{"formula": "SrRh₆As₄", "sg": "#187", "xc": "GGA-PBEsol", "density of states N(E) averaged over approximately EF ± 0.4 eV [states/eV per atom]": 0.470}
{"formula": "La₄Ni₆Pt₂SiGe₇", "sg": "#121", "xc": "HSE", "density of states N(E) averaged over approximately EF ± 0.4 eV [states/eV per atom]": 0.438, "enthalpy of mixing ΔH_mix from the P-4m2 end members La₂Ni₃PtGe₄ and La₂Ni₃PtSi₄ [meV/atom]": 1.729}
{"formula": "Ti2PdN", "sg": "P63/mmc", "case": "neutral N vacancy, 32-atom cell", "xc": "r2SCAN+SOC", "density of states N(E) averaged over approximately EF ± 0.4 eV [states/eV per atom]": 0.756}
{"formula": "Mo₆PtAl", "sg": "#115", "case": "neutral molybdenum on the aluminum site (Mo_Al), 32-atom host supercell", "xc": "GGA-PBEsol", "density of states N(E) averaged over approximately EF ± 0.4 eV [states/eV per atom]": 0.749}
{"formula": "Ti₆TaAlC₄", "sg": "#187", "xc": "r²SCAN", "density of states N(E) averaged over approximately EF ± 0.4 eV [states/eV per atom]": 0.452}
{"formula": "Ta₂WVTe₈", "sg": "#156", "xc": "r2SCAN+rVV10", "remark": "doubtful: the cells may be in different spin or electronic states, so their differences needn't come from the stated change", "density of states N(E) averaged over approximately EF ± 0.4 eV [states/eV per atom]": 0.459, "spin polarisation in the vicinity of the Fermi level [%]": 8.91}
{"formula": "Ag₆InAl", "sg": "#123", "case": "platinum substituting for silver (Pt_Ag) (next to 8 Ag, 2 Al and 2 In), site fraction 1/24", "xc": "r2SCAN+SOC", "density of states N(E) averaged over approximately EF ± 0.4 eV [states/eV per atom]": 0.309}
{"formula": "Ba2TaNbO6", "sg": "Pmma", "case": "2 + 2 superlattice", "xc": "rSCAN", "density of states N(E) averaged over approximately EF ± 0.4 eV [states/eV per atom]": 0.246}
{"formula": "Pt4GaSi", "sg": "P4/mmm", "xc": "HSE", "density of states N(E) averaged over approximately EF ± 0.4 eV [states/eV per atom]": 0.137}
{"formula": "Fe₃CuBi₂Sb₂Te₄", "sg": "#1", "case": "2/2 SL", "xc": "HSE", "remark": "not the ground state", "density of states N(E) averaged over approximately EF ± 0.4 eV [states/eV per atom]": 0.111, "spin polarisation in the vicinity of the Fermi level [%]": -43.50, "largest atomic spin magnetic moment [Bohr magnetons]": 2.971}
{"formula": "Ag₂CuNiIn₄", "sg": "#187", "case": "2/2 SL", "xc": "HSE12", "remark": "doubtful: the k-mesh, or the interpolation on it, may be too coarse", "density of states N(E) averaged over approximately EF ± 0.4 eV [states/eV per atom]": 0.308}
{"formula": "Zr3Au3Zn3Al2Ga", "sg": "P-1", "case": "on the lattice of Ti3Au3Zn3Al2Ga", "xc": "BEEF-vdW", "density of states N(E) averaged over approximately EF ± 0.4 eV [states/eV per atom]": 0.461}